Calculated properties

DFT (r2SCAN) run on Cd3SiO5 in P4/nmm finished: ΔHf = -1.89 eV atom⁻¹
r²SCANh run on rock salt silver chloride in Fm-3m, cubic finished: ΔHf = -0.69 eV atom⁻¹ [measured: formation enthalpy -126 kJ/mol (NaCl type)]
DFT (r2SCAN) run on Li4YOsO6 in C2, monoclinic finished: electric field gradient Vzz at Y = 5.99 ×10²¹ V/m², EFG asymmetry parameter η at the Y site = 0.12
WC run on CdY2Ag in P4/mmm, tetragonal finished: lowest ω_opt(Γ) (< 0 if imaginary) = 88.91 cm^-1
DFT (r2SCAN) run on Hf2Ta2C3 in C2/m, monoclinic finished: shear modulus G = 144 GPa, elastic modulus (E) = 358 GPa, Poisson ratio (ν) = 0.25, D_calc = 13.6 g/cm^3, bulk modulus under hydrostatic loading = 237 GPa, universal anisotropy = 0.11
DFT (PBEsol) run on Ba2CaMgC4O12 in Pm, monoclinic finished: theoretical lowest direct bandgap = 4.627 eV
DFT (r2SCAN) run on KNH2SO3 in Pbcm finished: elastic constant C44 = 10.8 GPa, elastic constant C55 = 15.4 GPa, elastic constant C66 = 7.8 GPa
r²SCAN with HSE06 band edges run on Cu2ZnSiS4 in Pc, Mg on Cu's site, site 2a at 0 0.15 0 (remark: further charges may be stable) finished: E(1+/1−) - E_VBM = 2.59 eV, E_CBM - E(1+/1−) = 0.46 eV
DFT (r2SCAN) run on Nb4VSe8 in P6_3/mmc, hexagonal finished: shear modulus G = 55 GPa, elastic modulus (E) = 131 GPa
DFT (r2SCAN) run on Cr2NiIr5 in I4/mmm, tetragonal finished: N(E) within ~0.2 eV of EF = 0.934 states/eV per atom, spin polarisation in the vicinity of the Fermi level = 35.92 %, maximum site-projected spin moment = 2.525 Bohr magnetons
r²SCAN+U run on NaAgNpCl6 in P-31c, trigonal finished: site-projected magnetic moment of Np = 2.89 Bohr magnetons
DFT (PBEsol) run on ErAu4 in I4/m, (101) surface, 3.5 Å film finished: work function Φ = 5.01 eV
DFT (r2SCAN) run on Ba2Pd4In3Sb in P-4m2, tetragonal finished: Ba 5d partial density of states at the Fermi level per eV per Ba atom = 0.41, Pd 4d partial density of states at the Fermi level per eV per Pd atom = 0.19, In 5s partial density of states at the Fermi level per eV per In atom = 0.087, In 5p partial density of states at the Fermi level per eV per In atom = 0.54, Sb 5s partial density of states at the Fermi level per eV per Sb atom = 0.041, Sb 5p partial density of states at the Fermi level per eV per Sb atom = 0.39
DFT (r2SCAN) run on Cu3Te2 in P-42_1m, tetragonal finished: electronic density of states at the Fermi level N(EF) = 0.78 per eV per atom
r²SCAN+rVV10 run on CoGa2S4 in I-4 finished: total magnetic moment per atom = 0.43 Bohr magnetons per atom
hybrid DFT (HSE06) run on BaCa2MoN4 in Pmn21 finished: theoretical minimum direct energy gap = 3.53 eV, theoretical SOC-corrected band gap = 3.52 eV
r²SCAN+rVV10 run on Fr4H2S in I-42d, tetragonal finished: closest Fr–H contact distance = 3.23 Å, closest Fr–S contact distance = 3.36 Å
r²SCAN with spin–orbit coupling run on 3R-molybdenum disulfide in R3m, rhombohedral, mobile electrons (remark: The undoped crystal's own electrons and holes change the coefficient by 10 μV/K or more up to 10¹⁸ per cm³ at 900 K, and the second set's often at heavier doping and lower temperature too. Those values hang on the gap, and on giving electrons and holes the same relaxation time. r2SCAN usually makes a gap too narrow. HSE06 gives these bands a gap of 1.41 eV) finished: (PF/τ)_max (300 K) = 32 ×10¹⁰ W/(m K² s), (PF/τ)_max (600 K) = 74 ×10¹⁰ W/(m K² s), (PF/τ)_max (900 K) = 110 ×10¹⁰ W/(m K² s)
r²SCAN+D3(BJ) run on C4Cl6Ge2O4Ru in P2_1/c, monoclinic (remark: doubtful) finished: hole effective mass mh* harmonically averaged over directions = 4.446 m0
DFT (r2SCAN) run on La3Fe in Cmcm, orthorhombic finished: total magnetic moment per atom = 0.00 Bohr magnetons per atom
r²SCAN with spin–orbit coupling run on CsCu2TcCl8 in C2/m finished: spin magnetization = 0.08 T
PET-OMat-S (machine-learned potential) run on Mo12Sn3Pb in Fm-3 finished: transverse acoustic velocity vT in polycrystalline form = 3.030 km/s, Debye temperature from elastic constants = 393.0 K
PET-OMAD-S (machine-learned potential) run on Mg2HgP2 in P3m1, trigonal finished: ΔHf = -0.36 eV atom⁻¹
hybrid DFT (HSE06) run on Pb3(BO3)2 in P-1, triclinic finished: theoretical energy band gap = 3.26 eV